{"formula": "SrSI", "sg": "#12", "case": "S-on-I antisite defect", "xc": "r²SCAN+rVV10, against HSE06's band edges", "defect's acceptor level, above the valence-band top [eV]": 1.51, "defect's deepest level, from the nearer band edge [eV]": 1.51}